PBEsol+U predicts that Re2Tm5O12 (C2/m) has a largest ω_LO among the polar modes of 849 cm^-1. r2SCAN+U and HSE06 gives In2Co2O7 (I41/amd) a largest ω_LO among the polar modes of 724 cm^-1. r2SCAN and r2SCAN+rVV10 predicts that BaSiP2 (I-42d) has a largest ω_LO among the polar modes of 503 cm^-1. r2SCAN gives Sr3Ga3N5 (P-1) a largest ω_LO among the polar modes of 717 cm^-1. r2SCAN and r2SCAN+rVV10 gives In2YLaSe4 (P2/m) a largest ω_LO among the polar modes of 209 cm^-1. r2SCAN and r2SCAN+rVV10 predicts that BiCa2SrN (P4/mmm) has a largest ω_LO among the polar modes of 407 cm^-1. r2SCAN gives SrHfSi2O7 (C2) a largest ω_LO among the polar modes of 1088 cm^-1. r2SCAN gives Na2HPO3 (P21/c) a largest ω_LO among the polar modes of 2428 cm^-1. r2SCAN+U and HSE06 predicts that ZnNiFe4O8 (R3m) has a largest ω_LO among the polar modes of 684 cm^-1. r2SCAN predicts that KLaP4O12 (P21) has a largest ω_LO among the polar modes of 1323 cm^-1. r2SCAN and r2SCAN+rVV10 gives ZnRb2P2Se6 (P-1) a largest ω_LO among the polar modes of 496 cm^-1. r2SCAN gives Ba3P2Se4O4 (P-1) a largest ω_LO among the polar modes of 1083 cm^-1. r2SCAN+U and HSE06 gives NdVO3 (P-1) a largest ω_LO among the polar modes of 706 cm^-1. r2SCAN and HSE06 predicts that scheelite TaGdO4 has a largest ω_LO among the polar modes of 820 cm^-1. r2SCAN+U and HSE06 gives MnNiMg6O8 (P4/mmm) a largest ω_LO among the polar modes of 702 cm^-1. r2SCAN predicts that Mo3Al2O12 (Pbcn) has a largest ω_LO among the polar modes of 1044 cm^-1.